Q: What does HISS give for ZrPd2Au (space group I4/mmm)?
A: The cell volume V (8 atoms) is 132.7 Å³.

Task: estimate the GGA-PBEsol result for C2MoSc (space group P63/mmc).
Answer: cell volume V (Z = 2) 86.67 Å³ and volume per atom 10.83 Å³